{"formula": "Sn5Se6", "sg": "C2/m", "xc": "DFT (PBEsol)", "volume of the unit cell [Å³]": 589.5, "number of atoms in the cell": 22}
{"formula": "KNi4Sc16Ge4Te16", "sg": "P2/m", "xc": "r2SCAN+rVV10", "unit cell volume (Z = 1) [Å³]": 1040}
{"formula": "Mn2Zn3Sb4 (manganese zinc antimonide)", "sg": "R3m, rhombohedral", "xc": "r2SCAN+rVV10", "unit cell volume (hexagonal axes, Z = 6) [Å³]": 1165}
{"formula": "Na2GeO3", "sg": "Cmc21", "xc": "DFT (PBEsol)", "unit-cell volume [Å³]": 333.9, "number of formula units Z": 4}
{"formula": "CsNaSb (cesium sodium antimonide)", "sg": "I4/mmm, tetragonal", "xc": "PET-MAD-S 1.6 (machine-learned potential)", "unit-cell volume [Å³]": 500.4, "number of atoms in the cell": 12}
{"formula": "Ga2BN2Sb", "sg": "P3m1, trigonal", "xc": "rev-vdW-DF2", "volume of the conventional unit cell (12 atoms) [Å³]": 170.0}
{"formula": "CuSO4", "sg": "F-43m, cubic", "xc": "DFT-LDA", "volume of the conventional unit cell [Å³]": 467.0, "number of atoms in the cell": 24}
{"formula": "intermetallic Mo4Rh8Co3Ni", "sg": "Cm, monoclinic", "xc": "DFT (PBEsol)", "cell volume V (Z = 2) [Å³]": 417.4}
{"formula": "MgGa2S4 (magnesium gallium sulfide)", "sg": "P-42m, tetragonal", "xc": "hybrid DFT (HSE06)", "unit cell volume (7 atoms) [Å³]": 155.1, "volume per atom [Å³]": 22.16}
{"formula": "double perovskite TaAlSr2O6", "sg": "Fm-3m, cubic", "xc": "DFT (PBE)", "cell volume V (40 atoms) [Å³]": 485.6}
{"formula": "ZnCd3Te2S2", "sg": "Pmm2, orthorhombic", "xc": "Stillinger-Weber (force field)", "unit cell volume (8 atoms) [Å³]": 221.8, "volume per atom [Å³]": 27.72}
{"formula": "TlBiTe2", "sg": "R-3m", "xc": "r2SCAN0", "unit cell volume (hexagonal axes) [Å³]": 424.6, "number of atoms in the cell": 12}
{"formula": "GaTb4SbS9", "sg": "Aea2, orthorhombic", "xc": "r2SCANh", "volume of the unit cell (120 atoms) [Å³]": 2653}
{"formula": "Ge6TeSe5", "sg": "Cm, monoclinic", "xc": "DFT (PBEsol)", "unit cell volume (Z = 2) [Å³]": 541.1, "volume per atom [Å³]": 22.54}
{"formula": "Ga3SbPAs", "sg": "P3m1, trigonal", "xc": "DFT (PBE)", "unit-cell volume [Å³]": 148.7, "number of formula units Z": 1}
{"formula": "matlockite-type SrClF", "xc": "revTPSS", "unit cell volume (6 atoms) [Å³]": 119.1}